We ran r2SCAN+rVV10 on C16H12FNO3 in P-1, no. 2 and found that its VB1–VB2 splitting is 0.36 eV. We ran HSE06 + spin-orbit coupling on conduction electrons in BaTiSi3O9 in P-6c2, no. 188 (remark: The electrons are so heavy that they may hop rather than move in bands, which the calculation assumes) and found that its maximum PF/τ at 300 K is 25 ×10¹⁰ W/(m K² s), its maximum PF/τ at 600 K is 25 ×10¹⁰ W/(m K² s) and its maximum PF/τ at 900 K is 21 ×10¹⁰ W/(m K² s). When Rb2IF7 in C2/c, no. 15 is calculated with r2SCAN, the average Rb Bader charge is 0.93 e, the average I Bader charge is 3.10 e and the average F Bader charge is -0.71 e. When TiRh2Zn in P4/mmm, no. 123 is calculated with r2SCAN, the real relative permittivity (n² − k²) at 633 nm is 14 and the ε″(633 nm) is 29. When ZrNb5C5 in C2/m, no. 12 is calculated with r2SCAN, the net magnetic moment μ is 0.00 Bohr magnetons per atom. When non-crystalline silicon lanthanum oxynitride (La/(Si+La) = 0.37, N/(N+O) = 0.3) is calculated with r2SCAN+rVV10 (remark: a learned potential made the glass), the optical dielectric constant is 3.62 and the static dielectric constant κ is 13.6. We ran r2SCAN on Y3Sc4Rh4 in Immm, no. 71 and found that its absorption cross section per particle volume (C_abs/V) for a small sphere immersed in water, 400 to 700 nm is 15 μm²/μm³ and its absorption cross section per particle volume (C_abs/V) for a small sphere immersed in water, 700 to 1350 nm is 5.8 μm²/μm³. When ZnTiCl6 in R-3, no. 148 is calculated with r2SCAN, the calculated direct band gap is 2.263 eV. When Sb2S3(100) [Pnma] with a ScRh3(110) [Pm-3m] overlayer is calculated with r2SCAN+rVV10 (remark: this method failed a lab check: work of separation), the W_sep is 2.64 J m-2. We ran r2SCAN on the (0001) surface of PbSb2O6-type calcium metaantimonate in P-31m, no. 162 (remark: may be polar) and found that its γ_surf is 2.23 J m-2. When Sc6As2Se3S in C2/m is calculated with r2SCAN, the average Sc Bader charge is 1.63 e, the average As Bader charge is -1.85 e, the average Se Bader charge is -1.46 e and the average S Bader charge is -1.71 e. When Sn2H2Cl4 in P21/c, no. 14 (biaxially strained by +1% in the (001) plane) is calculated with PBE0, the calculated direct band gap is 5.094 eV. When Ti2P2TeSe in Imm2 is calculated with r2SCAN (remark: without LO-TO splitting), the highest-frequency Γ mode without LO–TO splitting is 345 1/cm. We ran r2SCAN on LiCe(CN2)2 in P21/m, no. 11 and found that its volume is 12.5 Å³/atom. We ran r2SCAN+U on Na2ScMoO4 in P2/m and found that its effective mass m_n* for electrons 17° away from the a axis is 2.4 m0, its electron effective mass in a direction tilted 17 degrees from the perpendicular to the ab plane is 3.9 m0 and its electron effective mass along b is 5.4 m0. We ran r2SCAN on AcNpO4 in C2/c, no. 15 and found that its enthalpy of formation is -3.55 eV per atom.